Calculated properties

| compound | symmetry | functional | remark | result |
|---|---|---|---|---|
| Ti5SnGa2O2 | Amm2, orthorhombic | MACE-MPA-0 (machine-learned potential) | - | energy of formation -1.18 eV per atom |
| Sc3Te2S2 | C2/m | r²SCAN | - | spin polarisation of the current, negative for the minority spin 0.00 %; lowest plasma frequency of any direction 2.16 eV; highest plasma frequency of any direction 3.56 eV; resistivity times mean free path 31.9 10⁻¹⁶ Ω m²; resistivity times mean free path, along the best axis 19.9 10⁻¹⁶ Ω m²; resistivity times mean free path, along the worst axis 51.4 10⁻¹⁶ Ω m² |
| Hf0.7Ta0.12Zr0.1La0.08Ox glass | - | r2SCAN+rVV10 | a learned potential made the glass | Cahill-Pohl minimum thermal conductivity at 300 K 0.88 W/(m K); Cahill-Pohl minimum thermal conductivity at high temperature 0.97 W/(m K); longitudinal speed of sound 4.69 km/s; transverse speed of sound 2.42 km/s |
| CrB-type YCo | - | r²SCAN | - | elastic constant (C44) 32.0 GPa; elastic constant (C55) 38.1 GPa; elastic constant (C66) 39.7 GPa |